formula & space group & case & method & calculated band gap E$_{g}$ [eV] \\
\hline
dolomite CaMgC$_{2}$O$_{6}$ & R$\bar{3}$ & at 9 GPa & HSE06@PBE & 7.4 \\